Calculated properties

Calculations on the Sc(Mg) defect in wurtzite magnesium telluride with r2SCAN+rVV10 with HSE06 band edges yield a transition level above valence band (+1/0) of 2.45 eV and a transition level below conduction band (+1/0) of 0.92 eV.

With HSE06, we obtain for the Cr(Al) defect in Ba2Al2O5 (Imma) (remark: The perfect crystal gains by a distortion that a defect or a carrier set off in another calculation, so it is probably unstable at 0 K, and these numbers are for the undistorted form) a transition level above valence band (+2/+1) of 0.98 eV, a transition level below conduction band (+2/+1) of 3.19 eV, a transition level above valence band (+1/0) of 1.93 eV, a transition level below conduction band (+1/0) of 2.23 eV, a transition level above valence band (0/-1) of 2.81 eV and a transition level below conduction band (0/-1) of 1.35 eV.

With HSE06, we obtain for the O(i) defect in Bi2Al4O9 (Pbam) (remark: further charges may be stable) a transition level above valence band (0/-1) of 1.67 eV, a transition level below conduction band (0/-1) of 2.42 eV, a transition level above valence band (-1/-2) of 1.77 eV and a transition level below conduction band (-1/-2) of 2.32 eV.

With r2SCAN with HSE06 band edges, we obtain for the La(Zn) defect in cubic zinc selenide a transition level above valence band (+1/0) of 2.40 eV and a transition level below conduction band (+1/0) of 0.02 eV.